{"formula": "monoclinic C₁₆H₁₄", "sg": "C2/c", "xc": "r2SCAN+rVV10", "average electron effective mass [m₀]": 1.10}
{"formula": "monoclinic Hf₂ZrS₂Se₄", "sg": "C2/m", "case": "-1% biaxial strain in the (001) plane", "xc": "r2SCAN+D3(BJ)", "lowest Γ-point phonon frequency excluding acoustic modes (imaginary reported as negative) [cm^-1]": 55.61}
{"formula": "triclinic Sc₄Se₅", "sg": "P1̄", "xc": "r2SCAN+rVV10", "density ρ [g/cm^3]": 4.84, "decomposition energy (negative if stable) [meV/atom]": 0, "energy of cohesion [eV per atom]": 5.34, "N(EF) [per eV per atom]": 0.40}
{"formula": "Mg2CoGe", "sg": "P63/mmc", "xc": "DFT-r2SCAN", "shear modulus [GPa]": 60.9, "Young's modulus E [GPa]": 147, "Poisson coefficient": 0.21, "density ρ [g/cm^3]": 4.62, "modulus of hydrostatic compression [GPa]": 75.3, "Ranganathan–Ostoja-Starzewski anisotropy index": 0.53}
{"formula": "orthorhombic Zr₃NiN", "sg": "Cmcm", "xc": "DFT-r2SCAN", "room-temperature resistivity [uOhm cm]": 33.0}
{"formula": "monoclinic Rb₄HClBr₂", "sg": "P2/m", "case": "-1% uniaxial strain along [001]", "xc": "DFT-HSE06", "calculated bandgap energy [eV]": 4.49}
{"formula": "rhombohedral CaCoF₆", "sg": "R3̄m", "case": "on the lattice of BaCoF6", "xc": "DFT-HSE06", "max. atomic spin moment ms [Bohr magnetons]": 3.615}
{"formula": "monoclinic TiPdAu₆", "sg": "C2/m", "xc": "DFT-r2SCAN", "bulk elastic modulus [GPa]": 159}
{"formula": "trigonal BeZn₂Te₃", "sg": "P3m1", "case": "at 1.5 GPa", "xc": "DFT-HSE06", "lowest Γ-point phonon frequency excluding acoustic modes (imaginary reported as negative) [cm^-1]": 40.41}
{"formula": "tetragonal V₂CrMo₂", "sg": "I4mm", "xc": "DFT-HSE06", "electronic density of states near the Fermi level (within about 0.4 eV) [states/eV per atom]": 0.528, "maximum zone-centre vibrational frequency of the computational cell [cm^-1]": 334.9}
{"formula": "rhombohedral BiNbSe₂", "sg": "R3̄m", "xc": "DFT-r2SCAN", "size of the Nb NMR quadrupolar coupling CQ [MHz]": 57.6, "highest ν_NQR(Nb) [MHz]": 9.61, "Vzz(Se) [×10²¹ V/m²]": 8.10, "asymmetry parameter η of the Se EFG tensor": 0.00}
{"formula": "tetragonal PbSiAs₂", "sg": "I4̄2d", "xc": "DFT-PBEsol", "formation energy from the elements [eV per atom]": 0.05}